Simulation summary

formula & space group & case & expt. & functional & remark & result \\
\hline
Y5Mg4Al & P4/mmm & (001) surface, ending in Mg over Y, Mg, Y, Mg, Y and Al and, on the other side, ending in Y over Mg, Y and Al & - & DFT-r2SCAN & - & average surface energy of the two slab faces 1.01 J/m²; mean direction-averaged surface stress (tensile positive) 1.5 N/m \\
CsPb2HgBr8 & P-1, no. 2 & - & - & r²SCAN+rVV10 & - & occupation n_5p per Cs atom 6.0; occupied Cs 5p band centre relative to EF -7.21 eV; occupation n_6s per Pb atom 2.0; occupied Pb 6s band centre relative to EF -7.16 eV; occupation n_6p per Pb atom 1.4; occupation n_5d per Hg atom 10 \\
CuAgCoBr4 & I-4, no. 82 & - & - & DFT-HSE06 & - & lowest zone-centre optic mode frequency (negative when imaginary) 36.48 cm-1 \\
Sb2S3 (antimony trisulfide) & C2/m, no. 12 & Cl substituting for S, site 4i at 0.43 0 0.66, in the growth that favours it most & - & r²SCAN+rVV10 with HSE06 band edges & further charges may be stable & charge-state +1 formation energy (EF at the VB maximum) -0.44 eV \\
Mn3AgAs & P-4m2, no. 115 & - & - & DFT (LDA) & - & density of electronic states g(E) within roughly 0.4 eV on either side of the Fermi level 1.086 states/eV per atom; maximum local spin moment 2.982 μ_B \\
ZnTe (zinc telluride) & - & at 4 GPa & ZnTe (sphalerite, F-43m) at ambient pressure: band gap = 2.2 eV & DFT-HSE06 & - & calculated VBM–CBM gap 2.60 eV \\
CsLu7Se11 & Cmce, no. 64 & on the r2SCAN+rVV10 structure & - & mTASK & - & calculated smallest direct gap 2.91 eV \\
Mg2Sc2MoWO8 & C2/m, no. 12 & +1.5% uniaxial strain along [010] & - & LC-ωPBE & not the ground state & lowest zone-centre optic mode frequency (negative when imaginary) -137.4 cm-1 \\
Ba2ZnO3 & C2/c, no. 15 & Si substituting for O (site 1 of 4), 1 in 12 & - & DFT-r2SCAN & - & substitution energy E_sub 6.07 eV \\
Mn2V3O8 & C2/m, no. 12 & - & - & r²SCAN+U & - & average electron effective mass 7.70 m₀ \\
Hf4TaN4H & I4/m, no. 87 & (101) surface & - & DFT-PBEsol & - & surface formation energy 2.51 J/m² \\
RbK2Ag3Bi2 & R-3m, no. 166 & - & - & r²SCAN shifted to the HSE06 gap+SOC & - & index of refraction at 589 nm for light polarized perpendicular to the c-axis 4.26; refractive index along the c axis at 589 nm 4.95 \\